Calculated properties

[r²SCAN] CeAcBeN3 [P21/m]: energy spacing of the two uppermost valence bands = 0.00 eV
[r²SCAN] HfCaLi2F8 [I-4, tetragonal]: modulus of elasticity in shear = 32.7 GPa, Young's modulus = 86.6 GPa, Poisson ratio = 0.33, calculated density = 4.70 g/cm3, inverse volume compressibility = 82.6 GPa, A^U = 0.81
[r2SCAN+rVV10] Ca2P [I4/mmm, tetragonal]: interstitial electron count per f.u. = 0.39
[r2SCAN+rVV10] amorphous zirconium strontium oxynitride (Sr/(Zr+Sr) = 0.39, N/(N+O) = 0.48) (remark: a learned potential made the glass): mass density (ρ) = 4.921 g/cm3, Young's modulus = 84.802 GPa, average cation coordination number = 5.565, mean bond length ⟨d⟩ = 2.330 angstrom, formation energy = -2.494 eV/atom
[r2SCAN+rVV10] Ba3Ag4As4 [Immm]: formation enthalpy = -0.76 eV/atom
[r²SCAN] MgZr2N [R-3m], (0001) surface, ending in Mg over Zr: work function φ = 3.98 eV
[r2SCAN+rVV10] RbAuI2Br2 [P21/c]: hole effective mass along the b axis = 0.43 mₑ, hole effective mass m_h* at 3° from [001] = 1.5 mₑ, m_h* (3° from a*) = 20 mₑ
[r²SCAN] silver iron sulfide (AgFeS2) [I-42d, tetragonal]: Ag 4d orbital occupancy per atom = 9.8, silver 4d band centre (filled states only, valence band top at zero) = -3.23 eV, Fe 3d orbital occupancy per atom = 6.2, iron 3d band centre (filled states only, valence band top at zero) = -3.77 eV, S 3p orbital occupancy per atom = 4.9, sulfur 3p band centre (filled states only, valence band top at zero) = -3.15 eV
[r²SCAN] SnPtSm [Pnma, orthorhombic]: volume-normalized absorption cross section of a small nanosphere in water (400–700 nm) = 17 μm²/μm³, volume-normalized absorption cross section of a small nanosphere in water (700–1350 nm) = 7.2 μm²/μm³
[r2SCAN with HSE06 band edges] Be2GeSiP4 [I-4, tetragonal], As_Si center: emission FWHM at 300 K for hole capture in charge state 0 = 0.25 eV
[r²SCAN] TaAu3 [Pmmn]: Debye temperature (elastic) = 237.9 K
[r²SCAN] Ta10Ge7 [P-31m]: Ta 5d orbital occupancy per atom = 4.1, occupied Ta 5d band center relative to the Fermi level = -2.96 eV, Ge 4s orbital occupancy per atom = 1.3, occupied Ge 4s band center relative to the Fermi level = -10.16 eV, Ge 4p orbital occupancy per atom = 2.9, occupied Ge 4p band center relative to the Fermi level = -4.32 eV